formula, symmetry, case, functional, remark, result, observed
PdP2, C2/c, +1.5% biaxial strain in the (001) plane, r2SCAN, -, average volume per atom 17.1 Å³ per atom, -
Ba₂CdH₆, "Fm-3m, No. 225", -, r2SCAN, -, magnetic moment 0.00 Bohr magnetons per atom, -
Co₂Be₃, "R-3m, No. 166", -, r2SCAN, the magnetic order is undecided, magnetic moment 0.39 Bohr magnetons per atom, -
IrRhPt₂, "P3m1, No. 156", at the lattice parameters of IrRhAl₂, PBEsol, -, ab-plane electron-phonon resistivity at 300 K 18.78 micro-ohm cm; c-axis ρ_e-ph at 300 K 26.95 micro-ohm cm; electron-phonon coupling strength λ 0.656; mean free path l_e of conduction electrons at 300 K 3.156 nm, -
SrMgSn2O6, R3, -, r2SCAN, -, largest principal effective mass of holes 9.27 mₑ; separation ΔE between the top valence band and the next lower band at the hole band edge 0.29 eV; minimum interband spacing to the next-higher band over near-edge electron states 3.54 eV; minimum splitting between the top two valence bands near the VBM 0.06 eV, -
tetragonal CuI, -, -, vdW-DF-cx, -, crystallographic density D_x 6.19 g cm⁻³; E_compound − E_competing phases 23 meV/atom, "CuI (marshite, F-43m): density = 5.67 g/cm³"
Ta₂NbS₃Cl₃, "P3m1, No. 156", -, vdW-DF-cx, -, E_form -1.31 eV/atom, -
zincblende AgBr, -, -, r2SCAN, -, crystallographic density D_x 5.12 g cm⁻³; cohesive energy E_c 2.52 eV/atom, "AgBr (Fm-3m): cohesive energy = 496.8 kJ/mol, or 2.5745 eV per atom (enthalpy of atomisation at 298 K); AgBr (bromyrite, Fm-3m): density = 6.473 g/cm³ (298 K)"